Simulation summary

r2SCAN run on orthorhombic Sr₃Pd₂As₂ (space group Immm) finished: volume of the conventional unit cell = 367.2 Å³, number of formula units Z = 2
PBEsol run on RbBaP (space group F-43m) finished: volume of the conventional unit cell (12 atoms) = 454.7 Å³
LDA run on hexagonal SiSn (space group P6₃mc) finished: volume of the conventional unit cell = 314.4 Å³, number of atoms in the cell = 12
PBEsol run on orthorhombic zinc orthostannate (space group Imma) finished: volume of the conventional unit cell = 652.1 Å³, number of atoms in the cell = 56
r2SCAN run on tetragonal Ba₂MoN₂ (space group P4/nmm) finished: volume of the conventional unit cell = 566.0 Å³, number of formula units Z = 4, volume per atom = 28.30 Å³
MACE-MPA-0 (machine-learned potential) run on rhombohedral InGaScAlO₆ (space group R3) finished: volume of the conventional unit cell (hexagonal axes) = 327.2 Å³, number of formula units Z = 3
PBEsol run on monoclinic Mn₂Hg₃Se₂Te₃ (space group C2/m) finished: volume of the conventional unit cell (20 atoms) = 473.4 Å³
PBEsol run on hexagonal GaZr (space group P6̄m2) finished: volume of the conventional unit cell = 38.34 Å³, number of formula units Z = 1
PET-MAD-S 1.6 (machine-learned potential) run on SnSiGe2 (space group Pmc21) finished: volume of the conventional unit cell = 198.6 Å³, number of formula units Z = 2
vdW-DF2 run on orthorhombic Cs₂Li₂ZrSe₄ (space group C222) finished: volume of the conventional unit cell (18 atoms) = 617.1 Å³
r2SCAN run on orthorhombic Li₄CaZn₂ (space group Cmmm) finished: volume of the conventional unit cell = 290.1 Å³, number of atoms in the cell = 14, volume per atom = 20.72 Å³
PET-OMat-S (machine-learned potential) run on elpasolite cesium sodium indium chloride finished: volume of the conventional unit cell (Z = 4) = 1244 Å³